Calculated properties

crystal & symmetry & system & functional & remark & result & expt. \\
\hline
C11H9F2NO2 & P-1 & - & r2SCAN+rVV10 shifted to the HSE06 gap & - & index of refraction at 34° to the b-axis for a wavelength of 589 nm 1.50; principal index of refraction at λ = 589 nm with vibration direction 49° from c 1.88; principal index of refraction at λ = 589 nm with vibration direction 42° from c 2.19 & - \\
PaOBr3 (protactinium(V) oxybromide) & C2/m & - & r2SCAN+rVV10 & - & B/G 2.08; vl 2.40 km/s; transverse speed of sound 1.30 km/s; Debye velocity 1.45 km/s; ΘD 141 K; lower limit of lattice thermal conductivity 0.30 W/mK & - \\
La2In3Al & Fmmm & - & r²SCAN & - & theoretical bandgap 0.0 eV & - \\
Li3Ho2BiSe6 & C2/m & - & r²SCAN & - & average atomic basin volume of lithium from Bader analysis 4.1 Å³; average atomic basin volume of holmium from Bader analysis 15.9 Å³; average atomic basin volume of bismuth from Bader analysis 22.5 Å³; average atomic basin volume of selenium from Bader analysis 35.6 Å³ & - \\
L21 MnCo2Ge & - & +0.8% uniaxial strain along [111] & OFR2 & - & DOS within ~0.2 eV of EF 0.319 states/eV per atom; mean carrier speed at the Fermi energy 5.112 10⁵ m/s; DOS spin polarization near EF 97.17 %; largest local magnetic moment (spin contribution) 3.082 μ_B; strain energy 0.645 meV atom⁻¹; σ_uniaxial (tensile > 0) 2.809 GPa & unstrained MnCo2Ge (Fm-3m): ordered moment = 3.61 μB (for Mn, spin moment, neutron scattering) \\
BaTe3O8 & C2/c & - & r²SCAN & - & bulk modulus K 39 GPa & - \\
CaBe(PO4)F & P21/c & - & r²SCAN & - & Vzz(Ca) -1.59 ×10²¹ V/m²; quadrupole asymmetry parameter for calcium 0.97; magnitude of the Ca quadrupole coupling constant 1.57 MHz; highest-frequency Ca NQR line 0.302 MHz; Vzz(Be) 0.159 ×10²¹ V/m²; quadrupole asymmetry parameter for beryllium 0.95 & - \\
Cd4BeTe5 & I-4 & - & HSE06 & - & theoretical smallest direct gap 1.98 eV & - \\
Al8Si15As9 & P-4m2 & - & r2SCAN, quasi-harmonic to first order & - & r²SCAN orientation-averaged coefficient of linear thermal expansion at 300 K 3.5 ppm/K; r2SCAN average linear TEC in the range 300–1000 K 4.5 ppm/K; thermodynamic Gruneisen parameter γth at T = 300 K from the r2SCAN meta-GGA 0.54; thermal pressure coefficient αK_T at 300 K calculated with r²SCAN 0.87 MPa/K & - \\
Ni2Mn3O8 & Pmn21 & - & r2SCAN+U & - & Ni 3d electron count per atom (filled states) 8.1; centroid of the occupied Ni 3d PDOS (E_VBM = 0) -2.71 eV; Mn 3d electron count per atom (filled states) 4.8; centroid of the occupied Mn 3d PDOS (E_VBM = 0) -3.98 eV; O 2p electron count per atom (filled states) 5.0; centroid of the occupied O 2p PDOS (E_VBM = 0) -3.21 eV & - \\
In3AsS2 & Immm & - & r²SCAN & - & PDOS(EF) of indium 5s orbitals per eV per atom of In 0.22; PDOS(EF) of indium 5p orbitals per eV per atom of In 0.10; PDOS(EF) of arsenic 4s orbitals per eV per atom of As 0.029; PDOS(EF) of arsenic 4p orbitals per eV per atom of As 0.18; PDOS(EF) of sulfur 3p orbitals per eV per atom of S 0.15 & - \\
Au7Cd & I4/mmm & (112) surface & r²SCAN & - & γ_surf 0.9 J m⁻² & - \\
RbNa2BO3 & Pmmn & conduction electrons & r2SCAN + SOC & - & S (900 K, doping 1e+18 cm⁻³) -539 μV K⁻¹; S (900 K, doping 1e+19 cm⁻³) -343 μV K⁻¹; S (900 K, doping 1e+20 cm⁻³) -160 μV K⁻¹ & - \\
Ni6PdPt3 & P21/m & - & r²SCAN & - & Vzz(Pd) -1.90 ×10²¹ V/m²; quadrupole asymmetry parameter for palladium 0.40; magnitude of the Pd quadrupole coupling constant 30.3 MHz; highest-frequency Pd NQR line 8.82 MHz & - \\
CdGaAlSiAs4 & P222_1 & - & r2SCANh & - & ΔHf -0.4 eV per atom & - \\
ScZrTaO6 & P-31c & on the lattice of ScTiTaO6 & r²SCAN & - & bulk modulus K 239 GPa & - \\
InSiSe3 & P-31m & - & HSE06 & - & theoretical bandgap 1.9 eV & - \\
Fm-3m SrF2(111) on I4/mmm KAgO(110) & - & - & r2SCAN+rVV10 with HSE06 band edges & - & VBO (film − the substrate) -4.57 eV; CBO (film − the substrate) 1.54 eV & - \\
SrCa2Pd9 & R-3m & - & r²SCAN & - & free-carrier plasma energy without interband screening 3.09 eV; minimum Drude plasma frequency over polarization directions 2.40 eV; position of the lowest plasmon resonance 8.60 eV; plasmonic FOM (−Re ε/Im ε) at 633 nm 0.35; solar absorptance αs (opaque) 39 %; fraction of daylight transmitted by a 10-nm-thick film 27 % & - \\
CsRb2MnBr5 & I4/mcm & - & r2SCAN+U+rVV10 & - & volume per atom 36 Å³/atom & - \\
CaEuBr4 & P2/m & - & r2SCAN+rVV10 & - & exfoliation energy 9.9 meV/Å²; exfoliation energy 54 meV atom⁻¹; exfoliation energy from a more stable stacking 10.5 meV/Å²; single-layer ionization energy (IE) 4.11 eV & - \\
Fe3PdAl4 & P2/m & - & r²SCAN & - & Vzz(Pd) 4.49 ×10²¹ V/m²; quadrupole asymmetry parameter for palladium 0.45; magnitude of the Pd quadrupole coupling constant 71.6 MHz; highest-frequency Pd NQR line 20.7 MHz & - \\
Sr2Pt5Au5 & Pmmm & - & r²SCAN & - & volume per atom 20 Å³/atom & - \\
InP/InxAl1−xAs (x = 0.125) heterojunction, pseudomorphic on InP(001) & - & - & HSE06 + SOC & - & CBO (second layer − the first layer) 0.417 eV; VBO (first layer − the second layer) -0.122 eV; theoretical energy gap of the first layer 1.384 eV; theoretical energy gap of the second layer 1.679 eV & - \\
ordered Hf2.5Zr1.5N & Ibam & - & r²SCAN & - & Hf 5d electron count per atom (filled states) 2.9; DOS-weighted average of E − EF over occupied Hf 5d states -1.65 eV; Zr 4d electron count per atom (filled states) 2.9; DOS-weighted average of E − EF over occupied Zr 4d states -1.81 eV; N 2p electron count per atom (filled states) 4.1; DOS-weighted average of E − EF over occupied N 2p states -5.01 eV & - \\
ordered InTe0.25Se0.5S0.25 & Cm & - & r2SCAN+D3(BJ) & - & directionally averaged hole effective mass (harmonic mean) 0.279 m_e & - \\
RbTlSnCl4 & I4mm & - & r2SCAN+rVV10 & - & E(VB) − E(VB−1) 2.88 eV & - \\
Rb2Ca2NpO6 & C2/m & - & r²SCAN & - & theoretical smallest direct gap 2.23 eV; theoretical electronic band gap Eg with SOC included 1.91 eV & - \\
Heusler Co2FeSi(331) surface & - & - & r²SCAN & - & γ_surf 2.6 J m⁻² & - \\
Sc2VAsO8 & I-4 & +2% uniaxial strain along [001] & HSE06 & doubtful & directionally averaged hole effective mass (harmonic mean) 2.527 m_e & - \\
Ti2Fe2IrPtAl2 & P-4m2 & - & r²SCAN & - & volume per atom 14 Å³/atom & - \\
PtAl4B & I41/amd & - & r²SCAN & - & elastic constant C11 215 GPa; elastic constant C12 123 GPa; elastic constant C13 74.4 GPa; elastic constant C33 234 GPa; elastic constant C44 66.6 GPa; elastic constant C66 76.9 GPa & - \\